DFT results

* Y₂Fe₂RhIr₂B₄ [Fmmm]: DFT-r2SCAN boron electric field gradient (Vzz) 0.87 ×10²¹ V/m², EFG asymmetry (B) 0.26, abs(CQ) for B 0.858 MHz, highest ν_NQR(B) 0.434 MHz
* Pt₅Cu₆Zn [Immm]: DFT-r2SCAN zinc electric field gradient (Vzz) 5.83 ×10²¹ V/m², EFG asymmetry (Zn) 0.28, abs(CQ) for Zn 17.2 MHz, highest ν_NQR(Zn) 5.08 MHz
* Cu₂AsS₃ [Cc]: DFT-r2SCAN arsenic electric field gradient (Vzz) -11.8 ×10²¹ V/m², EFG asymmetry (As) 0.21, abs(CQ) for As 88.8 MHz, highest ν_NQR(As) 44.7 MHz
* BaC2 [C2/c]: DFT-r2SCAN barium electric field gradient (Vzz) 3.94 ×10²¹ V/m², EFG asymmetry (Ba) 0.58, abs(CQ) for Ba 22.5 MHz, highest ν_NQR(Ba) 11.9 MHz, carbon electric field gradient (Vzz) -6.80 ×10²¹ V/m², EFG asymmetry (C) 0.02
* Eu3PbN [Pm-3m]: r2SCAN+rVV10 europium electric field gradient (Vzz) -28.4 ×10²¹ V/m², EFG asymmetry (Eu) 0.00, abs(CQ) for Eu 621 MHz, highest ν_NQR(Eu) 186 MHz, lead electric field gradient (Vzz) 0.00 ×10²¹ V/m², nitrogen electric field gradient (Vzz) 0.00 ×10²¹ V/m²
* MgRh6Bi4 [P-6m2]: DFT-r2SCAN magnesium electric field gradient (Vzz) 0.03 ×10²¹ V/m²
* Y₃RhIr₂Zn₂In [Amm2]: DFT-r2SCAN rhodium electric field gradient (Vzz) -2.50 ×10²¹ V/m², zinc electric field gradient (Vzz) -1.77 ×10²¹ V/m², EFG asymmetry (Zn) 0.31, abs(CQ) for Zn 5.23 MHz, highest ν_NQR(Zn) 1.54 MHz
* CoB₂O₄ [C2/c]: r2SCAN+U cobalt electric field gradient (Vzz) 10.1 ×10²¹ V/m², EFG asymmetry (Co) 0.36, abs(CQ) for Co 103 MHz, highest ν_NQR(Co) 21.7 MHz, boron electric field gradient (Vzz) -0.59 ×10²¹ V/m², EFG asymmetry (B) 0.72
* TiCu₅Ga₂ [P4/mmm]: DFT-r2SCAN titanium electric field gradient (Vzz) -1.86 ×10²¹ V/m², EFG asymmetry (Ti) 0.00, abs(CQ) for Ti 11.1 MHz, highest ν_NQR(Ti) 2.38 MHz
* ordered LaGe₁.₅Si₀.₅ [Pmm2]: DFT-r2SCAN silicon electric field gradient (Vzz) -3.03 ×10²¹ V/m², EFG asymmetry (Si) 0.77
* Zr4GaSnN2 [P-6m2]: DFT-r2SCAN nitrogen electric field gradient (Vzz) -0.11 ×10²¹ V/m², EFG asymmetry (N) 0.00, abs(CQ) for N 0.055 MHz, highest ν_NQR(N) 0.041 MHz
* ordered Sr₀.₅Ca₀.₅CuZn [P3̄m1]: DFT-r2SCAN zinc electric field gradient (Vzz) 6.28 ×10²¹ V/m², EFG asymmetry (Zn) 0.00, abs(CQ) for Zn 18.5 MHz, highest ν_NQR(Zn) 5.56 MHz
* Sb₃Br₂F₁₆ [C2/c]: r2SCAN+rVV10 bromine electric field gradient (Vzz) -87.3 ×10²¹ V/m², EFG asymmetry (Br) 0.94, abs(CQ) for Br 652 MHz, highest ν_NQR(Br) 371 MHz
* C₁₀H₁₉N₂O₄P [P2₁]: r2SCAN+rVV10 phosphorus electric field gradient (Vzz) 10.2 ×10²¹ V/m², EFG asymmetry (P) 0.26
* ScHf2AuN [P4/mmm]: DFT-r2SCAN scandium electric field gradient (Vzz) -6.19 ×10²¹ V/m², EFG asymmetry (Sc) 0.00, abs(CQ) for Sc 32.9 MHz, highest ν_NQR(Sc) 7.05 MHz
* RbSb₂Br₇ [P1̄]: r2SCAN+rVV10 rubidium electric field gradient (Vzz) -0.64 ×10²¹ V/m², EFG asymmetry (Rb) 0.91, abs(CQ) for Rb 2.08 MHz, highest ν_NQR(Rb) 1.18 MHz
* columbite-type MnTa₂O₆: r2SCAN+U manganese electric field gradient (Vzz) -2.53 ×10²¹ V/m², EFG asymmetry (Mn) 0.05, abs(CQ) for Mn 20.2 MHz, highest ν_NQR(Mn) 6.06 MHz
* Hf₄GaC₂S [P6̄m2]: DFT-r2SCAN sulfur electric field gradient (Vzz) 3.65 ×10²¹ V/m², EFG asymmetry (S) 0.00, abs(CQ) for S 6.12 MHz, highest ν_NQR(S) 3.06 MHz
* KInZrBr₆ [P3̄1c]: r2SCAN+rVV10 potassium electric field gradient (Vzz) 0.62 ×10²¹ V/m², EFG asymmetry (K) 0.00, abs(CQ) for K 0.899 MHz, highest ν_NQR(K) 0.449 MHz, indium electric field gradient (Vzz) 2.19 ×10²¹ V/m², EFG asymmetry (In) 0.00
* KNaReCl₆ [P3̄1c]: r2SCAN+rVV10 potassium electric field gradient (Vzz) -0.29 ×10²¹ V/m², EFG asymmetry (K) 0.01, abs(CQ) for K 0.423 MHz, highest ν_NQR(K) 0.211 MHz, sodium electric field gradient (Vzz) 0.39 ×10²¹ V/m², EFG asymmetry (Na) 0.01
* Nb₃AuC [Cmcm]: DFT-r2SCAN carbon electric field gradient (Vzz) 0.38 ×10²¹ V/m²
* Sr₃Mg₂Cu₂P₄ [P3̄m1]: DFT-r2SCAN magnesium electric field gradient (Vzz) 0.54 ×10²¹ V/m², EFG asymmetry (Mg) 0.00, abs(CQ) for Mg 2.59 MHz, highest ν_NQR(Mg) 0.777 MHz, copper electric field gradient (Vzz) 11.1 ×10²¹ V/m², EFG asymmetry (Cu) 0.00
* LaRhZn [C2/m]: DFT-r2SCAN zinc electric field gradient (Vzz) 3.75 ×10²¹ V/m², EFG asymmetry (Zn) 0.03, abs(CQ) for Zn 11.1 MHz, highest ν_NQR(Zn) 3.32 MHz
* Fe₃Al₂Ge [P6₃/mmc]: DFT-r2SCAN iron electric field gradient (Vzz) -6.40 ×10²¹ V/m², EFG asymmetry (Fe) 0.15, aluminum electric field gradient (Vzz) -1.60 ×10²¹ V/m², EFG asymmetry (Al) 0.00, abs(CQ) for Al 5.68 MHz, highest ν_NQR(Al) 1.70 MHz